Calculated properties

- RbAgHgTe₂ (space group #12): PBEsol cell volume 676.7 Å³, number of formula units Z 4
- NbV₂Cr₂₁ (space group #12): PBEsol cell volume V (Z = 2) 553.7 Å³, volume per atom 11.54 Å³
- SrYCo₁₄Ni₃ (space group #160): PBE cell volume V (hexagonal axes, 57 atoms) 734.7 Å³
- CsScS2 (space group P63/mmc): LDA volume of the unit cell 192.5 Å³, number of atoms in the cell 8
- ZnHg₂SeTe₂ (space group #5): PET-OMAD-S (machine-learned potential) (remark: doubtful: it relaxed to a cell whose proportions differ from the given one's by over 8%) unit cell volume (12 atoms) 325.1 Å³, volume per atom 27.09 Å³
- CuC₂N₃ (space group #62): r²SCAN unit cell volume 326.0 Å³, number of atoms in the cell 24, volume per atom 13.58 Å³
- Ti₂MoSn (space group #123): r2SCAN+rVV10 volume of the unit cell (4 atoms) 68.67 Å³, volume per atom 17.17 Å³
- BaRu₂GeP (space group #107): MS-PBEl cell volume 205.6 Å³, number of atoms in the cell 10